HSE06 gives Al2MgGeN4 [Pc, No. 7] a magnetic moment per formula unit of 0.00 μB.
r2SCAN gives IrNiY2 [Amm2, No. 38] a total magnetic moment per formula unit of 0.00 μB.
r2SCAN+rVV10 predicts that Cr2CoSe4 [C2/m, No. 12] has a net moment of 0.00 μB/formula unit.
HSE06 predicts that double perovskite RhLa2MgO6 has a net magnetic moment of 1.0 μB/formula unit.